Calculated properties

cubic Laves phase cerium dialuminide was studied in r2SCAN, where its unit-cell volume (Z = 8) equals 506.9 Å³.
Within r2SCAN+rVV10, RuWP2 (P63/mmc, #194) is found to have a unit-cell volume (8 atoms) of 113.6 Å³.
Sr3MoN4 (Pbca, #61) was studied in r2SCAN, where its unit-cell volume equals 1181 Å³ and its number of atoms in the cell equals 64.
Within r2SCAN+rVV10, AgBiRuO4 (P1, #1) is found to have a unit-cell volume (63 atoms) of 827.8 Å³.
Within PBE+U, Sr2NdV3O8 (C2/m, #12) is found to have a unit-cell volume (28 atoms) of 377.4 Å³.
Within r2SCAN, Lu2Mn3Si (R-3m, #166) is found to have a unit-cell volume (hexagonal axes, 18 atoms) of 319.3 Å³.
Within r2SCAN+rVV10, TcBr3 (Pmmn) is found to have a unit-cell volume of 436.5 Å³, a number of formula units Z of 4 and a volume per atom of 27.28 Å³.
Li2PdSb (F-43m, #216) was studied in SCAN, where its unit-cell volume (16 atoms) equals 249.2 Å³.
Within PBEsol, LiNbIrAl (P42/mmc, #131) is found to have a unit-cell volume of 115.7 Å³, a number of formula units Z of 2 and a volume per atom of 14.46 Å³.
ScGeTe4 (Cmc21, #36) was studied in r2SCAN+D4, where its unit-cell volume (Z = 4) equals 722.2 Å³ and its volume per atom equals 30.09 Å³.
Sc3Au (Pnma, #62) was studied in r2SCAN, where its unit-cell volume equals 352.0 Å³, its number of formula units Z equals 4 and its volume per atom equals 22.00 Å³.
Sc4ZnCuGa2 (P4/mmm, #123) was studied in SevenNet-0 (machine-learned potential), where its unit-cell volume equals 148.1 Å³ and its number of formula units Z equals 1.